Calculated properties

Within HSE06 with spin–orbit coupling, Al0.375Ga0.625N/Al0.5625Ga0.4375N on AlN(0001) is found to have a conduction-band offset (second layer minus the first layer) of 0.237 eV, a theoretical bandgap of the first layer of 4.133 eV and a theoretical bandgap of the second layer of 4.539 eV.
Within r2SCAN meta-GGA, CrGaS3 in #62 (at 300 K) is found to have a phonon thermal conductivity (κ_ph) of 18 W m⁻¹ K⁻¹, a lattice thermal conductivity κ_l in the absence of isotopic disorder of 18 W m⁻¹ K⁻¹, a κ_L at 100 nm grain size of 8.1 W m⁻¹ K⁻¹, a lattice component of thermal diffusivity of 10 mm²/s, an isochoric heat capacity Cv of 1.75 MJ/(m³ K) and a heat-capacity-weighted anharmonic phonon linewidth as a percentage of frequency of 0.55.
BiCd4O10B3 in #8 was studied in r2SCAN meta-GGA, where its effective hole mass m_h parallel to [10−1] equals 2.2 m_e, its hole eff. mass (21° from ab-plane normal) equals 5.1 m_e and its hole mass along the b-axis equals 6.9 m_e.
Within MGGAC, ordered Mg0.5Cd1.5Pd in #191 (on the lattice of MgPd2Zn3) is found to have a density of states within about 0.2 eV of the Fermi energy of 0.319 states/eV per atom.
Within r2SCAN+rVV10, ordered HgTe0.5Se0.5 in #122 is found to have a formation energy per atom of -0.19 eV atom⁻¹.
Within r2SCAN meta-GGA, Y2EuO4 in #227 is found to have a shear modulus G of 46 GPa and a Young modulus of 123 GPa.
VTeSe in #12 was studied in r2SCAN+rVV10, where its abs(m_spin) on V (SOC) equals 1.40 Bohr magnetons and its abs(m_spin) on Te (SOC) equals 0.15 Bohr magnetons.
Within DFT (PBEsol), Li2BeSiTe4 in C2 is found to have a cell volume per atom of 26.9 Å³/atom.
Within r2SCAN with spin–orbit coupling, Ba3Rh2RuO9 in R3m is found to have an orbital contribution to the Ru magnetic moment with spins oriented along the c axis of -0.008 Bohr magnetons and a m_L(Ru) with spins along the a direction of -0.023 Bohr magnetons.
Cu4Ba3Sb4 in #12 was studied in r2SCAN with the coupling to phonons, where its linear specific heat coefficient at the r2SCAN level equals 5.37 mJ/(mol K²).
AuCo6P4 in #187 was studied in r2SCAN meta-GGA, where its ⟨q_Bader⟩(Co) equals 0.24 e, its ⟨q_Bader⟩(Au) equals -0.03 e and its ⟨q_Bader⟩(P) equals -0.35 e.
Within r2SCAN+rVV10, FrPbAs in R3m is found to have a splitting of the top two valence bands of 0.71 eV.
Within r2SCAN meta-GGA, SnIn3Ba3 in #12 is found to have a ⟨q_Bader⟩(Ba) of 1.16 e, a ⟨q_Bader⟩(In) of -0.85 e and a ⟨q_Bader⟩(Sn) of -0.95 e.
half-Heusler TiCoAs in F-43m was studied in DFT (PBEsol), where its cell volume per atom equals 14.2 Å³/atom.
Within r2SCAN+rVV10 with HSE06 band edges, As on Se's site in As2Se3 in C2/m (site 4i at 0.27 0 0.33, in the growth that favours it most) (remark: further charges may be stable) is found to have a formation energy at the VBM for charge state +1 of 0.67 eV, a formation energy at the VBM for charge state 0 of 1.05 eV and a formation energy at the VBM for charge state -1 of 1.06 eV.
ScZrMoO6 in P42nm (at 300 K) was studied in r2SCAN+U, where its cubic anharmonic force as a percentage of the harmonic force at classical thermal displacements equals 15, its percentage of the inverse lifetime of heat-carrying phonons due to four-phonon collisions equals 10 and its coherences' conductivity κ_C as a percentage of total lattice thermal conductivity equals 13.